Calculated properties

| Crystal | Symmetry | Case | Method | Remark | Result | measured |
|---|---|---|---|---|---|---|
| beryllia (BeO) | P63/m, no. 176 | (0001)-oriented surface, terminated by BeO over BeO, from the bulk band edges | r2SCAN | - | surface EA 0.63 eV | BeO (P63mc): surface electron affinity 1.5 eV |
| strontium zinc tantalate (Sr3ZnTa2O9) | P-3m1, no. 164 | (10-11)-oriented surface, terminated by a half layer of ZnO2 over SrO, from the bulk band edges | r2SCAN | - | surface EA 1.99 eV | - |
| YScN2 | I41/amd, no. 141 | (001)-oriented surface, 7.0 Å film | MS2 | - | surface EA 2.71 eV | - |
| Sr5In2P6 | Pbam | (110) surface, ending in half a plane of Sr over P, from the bulk band edges | r2SCAN+rVV10 | - | surface EA 2.13 eV | - |
| Sr2FeTaO6 | - | (010) film, about 11 Å thick | PBEsol | not the ground state | EA 4.58 eV | - |
| Zn3Mn3O8 | C2/m, no. 12 | (001)-oriented surface, terminated by a half layer of Mn over Zn, from the bulk band edges | HSE06 | - | surface EA 2.96 eV | - |
| Ca4GeSe5 | I4, no. 79 | (100)-oriented surface, terminated by GeSe over CaSe, from the bulk band edges | HSE06 | - | surface EA 2.57 eV | - |
| CsK2Sb | Fm-3m | (110) surface, 6.0 Å film | SCAN+rVV10 | - | surface EA 1.74 eV | CsK2Sb (cubic, Fm-3m): surface electron affinity 1.1 eV (p-type photocathode) |
| zinc hexafluoroantimonate (ZnSb2F12) | P-1, no. 2 | (011)-oriented surface, terminated by F over F and F, from the bulk band edges | HSE06 | - | surface EA 6.11 eV | - |
| cubic zirconium dioxide | Fm-3m, no. 225 | (111)-oriented surface, terminated by O over Zr, from the bulk band edges | HSE06 | - | surface EA 2.84 eV | ZrO2 (phase not stated): surface electron affinity 2.4 eV |
| 1T-tin(IV) selenide | - | (10-13)-oriented surface, terminated by Se over Se, Sn and Se, from the bulk band edges | HSE06 | - | surface EA 5.49 eV | SnSe2 (P-3m1): surface electron affinity 5.18 eV (n-type) |
| Ga8BiAs7 | F-43m | (100) surface, ending in half a plane of Ga over 4 As, 4 Ga and BiAs3, from the bulk band edges | r2SCAN | - | surface EA 4.36 eV | - |
| Sr2MnTe2F2 | P-4m2 | (110) surface, ending in Sr2Te2 over MnF2, from the bulk band edges | r2SCAN | - | surface EA 2.86 eV | - |
| Ti2VO5 | C2/c, no. 15 | (132)-oriented surface, terminated by Ti2VO5 over Ti2VO5, from the bulk band edges | r2SCAN+U | - | surface EA 3.85 eV | - |
| BaAl4O7 | Pnma | (010) surface, ending in BaO over Al, from the bulk band edges | r2SCAN | - | surface EA 0.99 eV | - |
| Li4UO5 | I4/m, no. 87 | (001)-oriented surface, terminated by Li4UO5 over Li4UO5, from the bulk band edges | HSE06 | - | surface EA 1.76 eV | - |
| Magnéli phase Ti8O15 | - | (1-20)-oriented surface, terminated by a half layer of O over O, O, a half layer of O and 2 O, from the bulk band edges | r2SCAN+U | - | surface EA 4.43 eV | - |
| Ti2Pt2GaSb | I-42d, no. 122 | (101)-oriented surface, terminated by TiSb over Pt and TiGa, from the bulk band edges | r2SCAN | - | surface EA 3.63 eV | - |
| HgPb2Br4 | C2/m | (001) surface, 14.4 Å film | HSE06 | - | surface EA 4.07 eV | - |
| Y3Si5ON9 | Pbcm, no. 57 | (010)-oriented surface, terminated by Y over 2 N (out of SiON2) and 2 Y, from the bulk band edges | r2SCAN | - | surface EA 0.76 eV | - |
| spinel Lu2CdS4 | - | (100)-oriented surface, terminated by a half layer of Cd over 2 S, from the bulk band edges | HSE06 | - | surface EA 4.26 eV | - |
| SrSi7N10 | Pc, no. 7 | (010)-oriented surface, terminated by N over Sr, 2 Si and 2 N, from the bulk band edges | HSE06 | - | surface EA 0.62 eV | - |
| Co(VO)2(PO4)2 | P21/c | (001) surface, ending in O over half a plane of P and 2 O, from the bulk band edges | HSE06 | - | surface EA 4.78 eV | - |
| barium chromate (BaCrO4) | Cmcm, no. 63 | (100)-oriented surface, 7.7 Å film | r2SCAN | - | surface EA 4.47 eV | - |
| Co3B7O13Cl | R3c | (11-20) surface, ending in half a plane of O over B (out of B2O2), O, half a plane of Co2O2, half a plane of B, half a plane of Co2O2, O, BO2 (out of B2O2), half a plane of O and 4 O, from the bulk band edges | r2SCAN+U | - | surface EA 3.07 eV | - |
| CaNi4O8 | R-3m, no. 166 | (01-12)-oriented surface, terminated by O over O and 2 Ni, from the bulk band edges | r2SCAN+U | - | surface EA 5.95 eV | - |
| LaZnSbO | P4/nmm, no. 129 | (102)-oriented surface, terminated by ZnO over Sb, from the bulk band edges | HSE06 | - | surface EA 3.23 eV | - |
| Cs2TiBr5I | I4mm, no. 107 | (100)-oriented surface, 3.8 Å film | PBEsol | - | surface EA 4.54 eV | - |
| chromium tetraphosphide (CrP4) | C2/c, no. 15 | (001)-oriented surface, terminated by 2 P over Cr, from the bulk band edges | HSE06 | - | surface EA 4.40 eV | - |
| AgScS2 | P-3m1, no. 164 | (10-12)-oriented surface, terminated by S over AgSc, from the bulk band edges | HSE06 | - | surface EA 4.16 eV | - |
| CoMnV4O12 | P1, no. 1 | (01-1)-oriented surface, terminated by 2 O over CoV2, from the bulk band edges | r2SCAN+U | - | surface EA 5.80 eV | - |
| SrCu2GeS4 | P3221 | (0001) surface, ending in half a plane of Sr over S, from the bulk band edges | HSE06 | - | surface EA 1.92 eV | - |